V2SnC MAX phase
functional: DFT-PBEsol
volume of the unit cell (8 atoms): 105.3 Å³

Sn3Ge5 (space group P-43m)
functional: DFT (LDA)
volume of the unit cell: 206.9 Å³
number of atoms in the cell: 8
volume per atom: 25.86 Å³